Simulation summary

SevenNet-0+D3(BJ) (machine-learned potential) predicts that a two-dimensional crystal of monoclinic ordered W$_{0.4}$Mo$_{0.6}$S$_{2}$ [Cm, no. 8] (2-layer) has a cleaving energy of 0.53 J/m^2.
r2SCAN with spin–orbit coupling gives β-TiFeH [Pmma] a spin-only saturation magnetization μ₀M_s of 0.39 T.
r2SCAN predicts that beta-WB [Cmcm, no. 63] has a density of states at the Fermi level of 0.38 per eV per atom.
r2SCAN with HSE06 band edges predicts that vanadium at the Zn position in monoclinic Cu$_{2}$ZnSiTe$_{2}$S$_{2}$ [C2, no. 5] has an ε(0/+) − E$_{v}$ of 0.68 eV and a donor ionization energy (0/+) of 1.10 eV.
r2SCAN+U gives monoclinic Ba$_{2}$Fe$_{2}$O$_{5}$ [C2/c, no. 15] a DOS effective mass m$_{d}$* of the conduction band of 24 m_0, an effective density of states for electrons at T = 300 K of 3e+21 cm^-3, a ΔE to next CB (same spin) of 0.00 eV, a hole effective mass of 5.8 m_0, a hole DOS effective mass of 10 m_0 and a valence-band effective DOS at 300 K of 7.9e+20 cm^-3.
MS-B86bl predicts that Sn3SeTe2 [I4/mmm] (+0.5% uniaxial strain along [001]) has a cell volume per atom of 30.6 Å³ per atom.
TM gives ZrV9Mo2Si4 [P1] (far pair) a D(E) averaged from about 0.4 eV below to about 0.4 eV above E$_{F}$ of 1.054 states/eV per atom.
r2SCAN gives orthorhombic Cr$_{3}$Mn$_{3}$B$_{4}$ [Amm2, no. 38] an average Cr Bader charge of 0.78 e, an average Mn Bader charge of 0.46 e and an average B Bader charge of -0.93 e.
r2SCAN predicts that orthorhombic Sr$_{2}$PdPtZn [Imm2, no. 44] has a nearest-neighbour Pt–Zn distance of 2.60 Å, a nearest-neighbour Pd–Zn distance of 2.64 Å and a nearest-neighbour Sr–Pt distance of 3.19 Å.
r2SCAN predicts that orthorhombic V$_{6}$FeRh [Cmmm, no. 65] has a C$_{11}$ of 307 GPa, a C$_{12}$ of 102 GPa, a C$_{13}$ of 101 GPa, a C$_{22}$ of 272 GPa, a C$_{23}$ of 158 GPa and a C$_{33}$ of 267 GPa.
r2SCAN predicts that rhombohedral ScIn$_{2}$AlO$_{6}$ [R3, no. 146] has a ⟨ħω_LO⟩ of 79 meV.
r2SCAN+rVV10 gives Sr2SnBi2 [Immm] a C$_{44}$ of 13.9 GPa, a C$_{55}$ of 25.7 GPa and a C$_{66}$ of 28.3 GPa.